Simulation summary

At the GW (G₀W₀@r²SCAN) level, C2H2Cl4 (P2_1/c) (at 1.5 gigapascals) shows a calculated energy gap of 8.17 eV. According to r²SCAN+rVV10, Fm-3m Au(111) on P21/c La2SiO5(100) has a shortest distance across the interface of 2.40 angstrom and an interface dipole potential step ΔV of 1.83 eV. According to r²SCAN+rVV10, Sb(01-15) [R-3m] on a SrCaSi(001) [Pnma] substrate, coincidence cell 2 (remark: this method failed a lab check: work of separation) has an interface separation energy of 1.03 J m⁻². At the r²SCAN+rVV10 shifted to the HSE06 gap level, UKOS2 (P2_1/m) shows a static index of refraction (electronic only) of 2.06, an ε_inf of 4.23, a n(589 nm) of 2.13, a Δn (long-wavelength limit) of 0.245, a 589 nm birefringence of 0.292 and a V-number of 20. According to r²SCAN+rVV10, Mg2TeSe (I-42d) (at a temperature of 300 K) has a median phonon MFP for thermal transport of 120 nm, a v_median of heat-carrying phonons of 2.1 km s⁻¹ and a median relaxation time of heat-carrying phonons of 44 ps. According to r²SCAN+rVV10, the Ba-Pd-Cu compound Ba5Pd4Cu4 (Immm) has a crystallographic density D_x of 6.70 g/cm3, a decomposition energy (negative if stable) of 52 meV atom⁻¹, a cohesive energy of the solid of 3.80 eV/atom and a Fermi-level density of states of 0.37 per eV per atom. At the r2SCAN meta-GGA level, AlZr4S8 (aluminum zirconium sulfide) (F-43m) shows a Fermi-level DOS projected onto Al 3p orbitals (per eV per Al atom) of 0.062, a Fermi-level DOS projected onto Zr 4d orbitals (per eV per Zr atom) of 0.82 and a Fermi-level DOS projected onto S 3p orbitals (per eV per S atom) of 0.086. At the HSE06 hybrid DFT level, CsCoFeO4 (Pna21) shows a net spin moment of 0.00 Bohr magnetons per atom. At the HSE06 hybrid DFT level, NaP2 (sodium phosphide) (C2/m) shows a calculated energy gap of 1.41 eV. According to r2SCAN meta-GGA, the (310) facet of Nb-Pd compound Nb3Pd (Pm-3n) has a γ_surf of 2.54 J m⁻². According to r²SCAN with HSE06 band edges, interstitial H in Cu2O (Pn-3m) (in the growth that favours it most) has a defect formation energy with E_F halfway between the VBM and CBM of 1.72 eV. According to GGA-PBEsol, CaRhO6I (P312) has a bulk elastic modulus of 108 GPa.